NiCo2CuAl4 in R-3m, no. 166 was studied in EAM (force field), where its conventional cell volume (hexagonal axes) equals 318.2 Å³, its number of atoms in the cell equals 24 and its volume per atom equals 13.26 Å³.
Sr2La4Ni7Ru5 in C2/m, no. 12 was studied in DFT (r2SCAN), where its unit cell volume (36 atoms) equals 628.9 Å³ and its volume per atom equals 17.47 Å³.
Within DFT (r2SCAN), Ba4YPu3O12 in Im-3m, no. 229 is found to have a volume of the conventional unit cell of 666.8 Å³ and a number of formula units Z of 2.
AlB3Sb4 in Pmm2, no. 25 was studied in DFT (LDA), where its volume of the conventional unit cell equals 187.8 Å³ and its number of formula units Z equals 1.
HfTa3C4 in Pm-3m, no. 221 was studied in PET-OMat-S (machine-learned potential), where its cell volume V (Z = 1) equals 92.02 Å³.
Within PET-OMAD-S (machine-learned potential), N-phase NaNbO3 is found to have a conventional cell volume (hexagonal axes, Z = 6) of 359.5 Å³.
Cs2Zn3N2S in P6/mmm, no. 191 was studied in PBE+D3(BJ), where its volume of the conventional unit cell equals 233.2 Å³, its number of atoms in the cell equals 8 and its volume per atom equals 29.14 Å³.
PdO2F in C2221 was studied in HISS, where its conventional cell volume equals 183.7 Å³ and its number of formula units Z equals 4.
MoAl2SbO8 in Cmmm, no. 65 was studied in PET-OMat-S (machine-learned potential) (remark: not the ground state), where its conventional cell volume (24 atoms) equals 250.6 Å³ and its volume per atom equals 10.44 Å³.
TlGaSe2 in I4/mcm, no. 140 was studied in r2SCAN+rVV10, where its cell volume V (16 atoms) equals 413.4 Å³.
Within r2SCAN+rVV10, Ba3PtO4 in I4/mmm is found to have a unit-cell volume (16 atoms) of 286.4 Å³ and a volume per atom of 17.90 Å³.
Within DFT-PBEsol, InBAl2Sb4 in Pmm2, no. 25 is found to have a conventional cell volume of 217.6 Å³ and a number of formula units Z of 1.
Within r2SCAN+rVV10, Sr2GaNbO6 in C2/m is found to have a volume of the conventional unit cell (20 atoms) of 243.2 Å³ and a volume per atom of 12.16 Å³.
Within hybrid DFT (HSE06), Lu2O2(SeO3) in Cc, no. 9 is found to have a volume of the unit cell (32 atoms) of 418.6 Å³ and a volume per atom of 13.08 Å³.
SiCCl4F4 in P-43m, no. 215 was studied in r2SCAN+rVV10, where its unit cell volume (10 atoms) equals 222.4 Å³.
Within DFT-PBEsol, Ga3Al3P2As4 in P3m1, no. 156 is found to have a conventional cell volume (12 atoms) of 262.7 Å³ and a volume per atom of 21.90 Å³.